hybrid DFT (HSE06) run on KAgAl2S4 (I-42m) finished: electron effective mass = 0.29 m_0
DFT (r2SCAN) run on Ti4SiN3 (P63/mmc), (10-11) surface, ending in Si (out of TiSi) over Ti, Ti, N, TiN, Si (out of TiSi), N, Ti (out of TiSi), Ti, Ti (out of TiN), Ti, N, N, N and TiN finished: work function φ = 3.26 eV
r2SCAN with HSE06 band edges run on BaMgO₂ (P4/nmm) (remark: only lower bounds) finished: Fermi-level limit for hole doping measured upward from the top of the valence band = 0.50 eV, E_C − E_F at the n-type dopability limit = -0.49 eV
rVV10 run on ordered In₀.₃₇₅Ga₀.₆₂₅Se₀.₆₂₅S₀.₃₇₅ (P3m1), (0001) biaxial strain, ε = +1.5% finished: V/N = 26.7 Å³ per atom
r2SCAN+rVV10 run on C₁₆H₁₆CaO₅S (Cmc2₁) finished: n-type DOS effective mass = 11 m_0, conduction band effective density of states N_c at 300 K = 8.9e+20 cm^-3, energy offset of the second conduction band from the first = 0.00 eV, effective mass of a hole (m*_h) = 6.3 m_0, hole DOS effective mass = 5.4 m_0, VB effective density of states at 300 K = 3.1e+20 cm^-3
DFT (r2SCAN) run on Sr₂AgZn₃Ge₄ (P-4m2) finished: Ag 4d orbital occupancy per atom = 9.8, DOS-weighted average of E − E_F over occupied Ag 4d states = -5.09 eV, Zn 3d orbital occupancy per atom = 10, DOS-weighted average of E − E_F over occupied Zn 3d states = -7.55 eV, Ge 4s orbital occupancy per atom = 1.7, DOS-weighted average of E − E_F over occupied Ge 4s states = -8.35 eV
r2SCAN shifted to the HSE06 gap run on Mg2PaNpO8 (Cmmm) finished: calculated offset of the absorption onset above the band gap = 0.15 eV, direct absorption onset at α = 10 μm⁻¹ = 3.81 eV, coefficient of direct absorption for 589 nm light = 0.00 per μm, maximum theoretical PV efficiency for a 0.5-micrometer-thick absorber (direct absorption only) = 8.0 %
DFT (r2SCAN) run on ordered ScIn₀.₅Al₂.₅ (P4/mmm) finished: V/N = 17.9 Å³ per atom
r2SCAN+SOC run on BaMg(CO₃)₂ (R-3m), p-type carriers finished: thermopower at 300 K for a doping level of 1e+18 cm⁻³ = 605 μV/K, thermopower at 300 K for a doping level of 1e+19 cm⁻³ = 407 μV/K, thermopower at 300 K for a doping level of 1e+20 cm⁻³ = 217 μV/K, thermopower at 300 K for a doping level of 1e+21 cm⁻³ = 66 μV/K
DFT (r2SCAN) run on MgS (P6₃mc) finished: static k value = 6.3 [measured: MgS (rock salt, Fm-3m): static permittivity = 11]
DFT (r2SCAN) run on Zr5SbAs2 (I4/mcm) finished: first-neighbor distance r(Zr–As) = 2.74 Å, first-neighbor distance r(Zr–Sb) = 3.01 Å
r2SCAN+rVV10 run on C₁₄H₁₈Ag₂Br₄N₂ (P2₁/c) finished: stiffness coefficient c11 = 13.2 GPa, stiffness coefficient c12 = 13.2 GPa, stiffness coefficient c13 = 11.1 GPa, stiffness coefficient c22 = 20.3 GPa, stiffness coefficient c23 = 12.5 GPa, stiffness coefficient c33 = 18.3 GPa
N12-SX run on Mg₃TiRh₄ (P4/mmm) finished: calculated energy gap = 0.00 eV
r2SCAN+SOC run on NiRh₂Se₄ (C2/m) finished: Ni orbital magnetic moment (spin quantization axis along b) = 0.054 μB, Rh orbital magnetic moment (spin quantization axis along b) = 0.010 μB, local orbital moment on Ni with [−0.20 0 1] as the spin quantisation axis = 0.056 μB, local orbital moment on Rh with [−0.20 0 1] as the spin quantisation axis = 0.006 μB
DFT (r2SCAN) run on Li2O2 (P-6m2), at 300 K finished: lattice contribution to the thermal conductivity parallel to a = 5.1 W/m·K, b-axis lattice thermal conductivity = 5.1 W/m·K, phonon thermal conductivity parallel to c = 9.0 W/m·K
r2SCAN+rVV10 run on RbTlS₄ (P1) finished: E above hull = 33 meV per atom, atomization energy per atom = 3.09 eV atom⁻¹, crystal density = 4.07 g/cm3, formation energy per atom including spin-orbit coupling = -0.490 eV atom⁻¹
hybrid DFT (HSE06) run on PaVO₄ (Cmmm) finished: calculated minimum direct energy gap = 2.42 eV, calculated electronic band gap E_g with SOC included = 2.42 eV
DFT (r2SCAN) run on BaMg2InGe (I4mm) finished: wavelength of the dip in reflectivity = 400 nm, R_min at the reflectivity dip = 44 %
DFT (r2SCAN) run on ZrCu (Pnma) finished: avg. Bader charge (Zr) = 1.26 e, avg. Bader charge (Cu) = -1.26 e
r2SCAN+U run on MnV3Sb2(PO4)6 (P1) finished: stiffness coefficient c24 = -2.1 GPa, stiffness coefficient c25 = -2.8 GPa, stiffness coefficient c26 = -1.7 GPa, stiffness coefficient c34 = 0.0 GPa, stiffness coefficient c35 = -2.3 GPa, stiffness coefficient c36 = 0.0 GPa
DFT (r2SCAN) run on Ca₄ZnGa (P4/mmm) finished: CIELAB lightness L* = 87, a* = -4, b* value = 16, CIELAB chroma C* = 16
DFT (r2SCAN) run on Mg3Ni2Ga (Fd-3m) finished: avg. Bader charge (Mg) = 1.43 e, avg. Bader charge (Ni) = -1.94 e, avg. Bader charge (Ga) = -0.43 e
DFT (r2SCAN) run on LaZn₇Al₅ (Imm2) finished: CIELAB lightness L* = 89, a* = 1, b* value = 1, CIELAB chroma C* = 1
DFT (r2SCAN) run on Pd2HfF8 (C2/m) finished: molecular-field ordering temperature = 355 K, paramagnetic Curie temperature θ_p = -331 K, magnon bandwidth = 95 meV, maximum magnon velocity = 60 km/s
DFT (r2SCAN) run on Sc₄IrZn₂Al (R-3m) finished: avg. Im ε_inter for λ from 800 to 2500 nm = 31
DFT (r2SCAN) run on Pb₃(PO₄)₂ (11-1) (C2/c), O-terminated, with PbO₃ beneath finished: occupied surface-state level above the bulk VBM = 0.11 eV, isotropic part of the surface stress tensor (positive for tension) = 0.5 N/m
DFT (r2SCAN) run on CaHfN₂ (I-42d) finished: static k value = 11.0
MVS run on CO₂ (P4₂/mnm), under 3 GPa (remark: doubtful) finished: hole conductivity effective mass (directional harmonic mean) = 2.429 m_0
HISS run on MnFeZn₄ (Immm), +3.38% [100]/[001] shear strain finished: calculated energy gap = 0.00 eV
DFT (r2SCAN) run on TlLa(CO₃)₂ (C2/c) finished: n-type DOS effective mass = 8.6 m_0, conduction band effective density of states N_c at 300 K = 6.3e+20 cm^-3, energy offset of the second conduction band from the first = 0.00 eV, effective mass of a hole (m*_h) = 3.8 m_0, hole DOS effective mass = 11 m_0, VB effective density of states at 300 K = 9e+20 cm^-3
DFT (r2SCAN) run on Y₃ZnGa₃Ge₂ (P31m), neutral Oᵢ center, pure-element reservoirs, 27-atom supercell finished: defect formation enthalpy ΔH_f = -3.26 eV
DFT (r2SCAN) run on Ba₃Th₂UN₆ (C2/m) finished: V/N = 19.0 Å³ per atom